Q: What does r2SCAN give for La2MgCo2 [Cmmm]?
A: The closest Co–Co contact distance is 2.25 Å, the distance between the nearest lanthanum and cobalt atoms is 3.02 Å and the distance between the nearest magnesium and cobalt atoms is 3.19 Å.

Q: What does r2SCAN+rVV10 give for NpBr4Cl2 [No. 2]?
A: The distance between the nearest neptunium and chlorine atoms is 2.45 Å and the distance between the nearest neptunium and bromine atoms is 2.61 Å.

Q: What does r2SCAN+rVV10 give for C22H26Br2CuN2O4 [P-1]?
A: The distance between the nearest carbon and bromine atoms is 1.90 Å.

Task: estimate the r2SCAN+rVV10 result for C7H4CuN4O3 [No. 2].
Answer: distance between the nearest oxygen and hydrogen atoms 0.98 Å, distance between the nearest carbon and nitrogen atoms 1.16 Å, distance between the nearest carbon and oxygen atoms 1.27 Å, closest C–C contact distance 1.39 Å and distance between the nearest copper and nitrogen atoms 1.92 Å

Task: estimate the r2SCAN result for Sr2PtAuAl4 [Amm2].
Answer: distance between the nearest platinum and aluminum atoms 2.54 Å, distance between the nearest gold and aluminum atoms 2.60 Å, distance between the nearest strontium and platinum atoms 3.12 Å and distance between the nearest strontium and gold atoms 3.17 Å

Task: estimate the r2SCAN result for Ba4SrBi3O12 [C2/m].
Answer: distance between the nearest bismuth and oxygen atoms 2.05 Å, distance between the nearest strontium and oxygen atoms 2.38 Å and distance between the nearest barium and oxygen atoms 2.61 Å

Q: What does r2SCAN give for Ge2TaNbS4 [No. 187]?
A: The distance between the nearest niobium and sulfur atoms is 2.46 Å, the distance between the nearest tantalum and sulfur atoms is 2.46 Å and the distance between the nearest germanium and sulfur atoms is 2.59 Å.

Task: estimate the r2SCAN result for Pb2Te2O7 [No. 8].
Answer: distance between the nearest tellurium and oxygen atoms 1.85 Å and distance between the nearest lead and oxygen atoms 2.44 Å